{"formula": "HgZn2Te3", "sg": "#119", "xc": "PET-OMat-S (machine-learned potential)", "compression modulus [GPa]": 39}
{"formula": "Ta4WC3", "sg": "#194", "xc": "r2SCAN meta-GGA", "magnetic moment [Bohr magnetons per atom]": 0.00}
{"formula": "K2SnAs2", "sg": "#15", "case": "bismuth replacing tin, 1/6 substitution", "xc": "r²SCAN+D3(BJ)", "total magnetization of the cell [Bohr magnetons]": 1, "maximum local spin moment [Bohr magnetons]": 0.105}
{"formula": "hafnium disulfide", "sg": "#166", "xc": "r2SCAN meta-GGA", "Fröhlich α_e": 1.69, "large-polaron binding energy E_p (electrons) [meV]": 60.4, "average LO phonon energy [meV]": 35, "electronic dielectric constant used for the polaron calculation": 6.72, "static dielectric constant used in the polaron calculation": 24.3}
{"formula": "GaAlAs2", "sg": "#26", "case": "(010) slab, d_slab = 6.9 Å", "xc": "PET-OMAD-S (machine-learned potential)", "surface energy per unit area [J m⁻²]": 0.68}
{"formula": "Ba2TeSe", "sg": "#123", "xc": "GGA-PBE", "theoretical VBM–CBM gap [eV]": 1.58}
{"formula": "AlBNAs", "sg": "R3m", "case": "-3% uniaxial strain along [0001]", "xc": "SCAN", "elastic strain energy [meV/atom]": 13.36, "uniaxial normal stress (compression negative) [GPa]": -11.57}
{"formula": "carbon", "sg": "#227", "case": "biaxial ε_∥ = -2%, (001) plane", "xc": "DFT-LDA", "m_h* (harmonic average over directions) [m0]": 0.333, "elastic strain energy [meV/atom]": 17.77, "mean in-plane normal stress in the tension-positive convention [GPa]": -26.01, "experiment": "unstrained C (diamond, Fd-3m): hole mass = 1.1 m_e (300 K)"}
{"formula": "La2MoO6", "sg": "I-42m", "xc": "r2SCAN meta-GGA", "density [g/cm³]": 5.23, "formation energy ΔE_cp relative to the most competing phases [meV/atom]": 84, "E_coh per atom [eV/atom]": 6.49}
{"formula": "ZnAsP", "sg": "#4", "xc": "HSE06 hybrid DFT", "theoretical VBM–CBM gap [eV]": 1.79}
{"formula": "Li2MnSiS4", "sg": "I-4", "xc": "r2SCAN meta-GGA", "average volume per atom [Å³ per atom]": 20.0}
{"formula": "TaVTc2", "sg": "#225", "xc": "r2SCAN meta-GGA", "density [g/cm³]": 11.98, "formation energy ΔE_cp relative to the most competing phases [meV/atom]": 49, "E_coh per atom [eV/atom]": 6.75, "DOS(E_F) [per eV per atom]": 0.31}
{"formula": "W2IrCu", "sg": "#25", "xc": "RPBE", "remark": "doubtful: it includes the strain energy of another functional's geometry", "formation energy [eV/atom]": 0.06}
{"formula": "Os2HfSn", "sg": "Fm-3m", "xc": "PBE, averaged at 300 K", "direction-averaged hole mass [m0]": 0.131}
{"formula": "HoTl", "sg": "#221", "xc": "PBEsol, Reuss's bound at 300 K", "Reuss-averaged bulk modulus at 300 K (PBEsol) [GPa]": 60}
{"formula": "calcium hafnate", "sg": "#63", "case": "temperature: 300", "xc": "GGA-PBEsol", "largest eigenvalue of the κ_l tensor at 300 K (Peierls–Boltzmann equation, DFT-PBEsol) [W/(m·K)]": 12.20, "PBEsol lattice thermal conductivity along the least conductive direction at 300 K [W/(m·K)]": 3.85, "PBEsol lattice thermal conductivity anisotropy κ_max/κ_min at 300 K": 3.2, "orientation-averaged κ_ph at 300 K with all elements monoisotopic, from PBEsol Boltzmann transport [W/(m·K)]": 7.60, "average phonon linewidth-to-frequency ratio at 300 K from the Boltzmann transport equation with PBEsol [%]": 2.6, "phonon mean free path at 50% cumulative lattice thermal conductivity at 300 K (BTE, PBEsol) [nm]": 16.9}
{"formula": "TlAgI2", "sg": "#140", "xc": "HSE06 hybrid DFT", "theoretical VBM–CBM gap [eV]": 2.05}
{"formula": "B3 zinc oxide", "xc": "HSE06@PBE", "theoretical VBM–CBM gap [eV]": 2.44, "experiment": "band gap = 3.27 eV (zinc blende)"}
{"formula": "CaLu2Po4", "sg": "#10", "xc": "r²SCAN+rVV10", "m_h* along the heaviest direction [m0]": 0.81, "VB1–VB2 splitting at the VBM [eV]": 0.02, "minimum CB to CB+1 separation ΔE_min around the CBM [eV]": 1.26, "minimum splitting between the top two valence bands near the VBM [eV]": 0.01}
{"formula": "manganese(II) phosphate fluoride", "sg": "#15", "xc": "r²SCAN+rVV10", "magnetic moment [Bohr magnetons per atom]": 0.00}
{"formula": "BePdF4", "sg": "I-4", "xc": "r2SCAN meta-GGA", "Debye sound velocity [km s⁻¹]": 2.42, "maximum speed of sound in any direction [km s⁻¹]": 5.42, "min. single-crystal sound speed (all directions) [km s⁻¹]": 1.70, "longitudinal acoustic impedance of the polycrystalline aggregate [MRayl]": 17.1, "amorphous limit of the lattice thermal conductivity at 300 K from the Cahill model [W/(m·K)]": 0.84}
{"formula": "NaBaBi", "sg": "#216", "xc": "GGA-PBE", "formation energy [eV/atom]": -0.72}
{"formula": "ZrCoAl5", "sg": "#123", "xc": "r2SCAN meta-GGA", "r2SCAN square-wire resistivity ρ (w = 8 nm, T = 300 K) [μΩ cm]": 20.9}
{"formula": "Ba2Pd2I", "sg": "#194", "xc": "r²SCAN+rVV10", "spin polarization of the current (negative for minority spin) [%]": 0.0, "Fermi velocity (RMS average) [10⁵ m/s]": 5.09, "min. plasma freq. over all directions [eV]": 1.23, "electron mean free path–resistivity product λρ_0 [10⁻¹⁶ Ω m²]": 35.9, "best-axis resistivity scaling figure of merit ρ_0 × λ [10⁻¹⁶ Ω m²]": 25.7, "resistivity times electron mean free path along the axis where the product is largest [10⁻¹⁶ Ω m²]": 174.3}